[r2SCAN] HfZr6Al [P4/mmm]: reflectance at 450 nm = 52 %, reflectance at 550 nm = 62 %, reflectance at 633 nm = 65 %, reflectance at 650 nm = 66 %